Simulation summary

According to r2SCAN+rVV10, BiSb₃Te₃ (space group No. 160) has a unit cell volume (hexagonal axes, Z = 3) of 690.9 Å³ and a volume per atom of 32.90 Å³.

According to r²SCAN, BaZn₂Si₂ (space group No. 139) has a unit cell volume (10 atoms) of 204.3 Å³.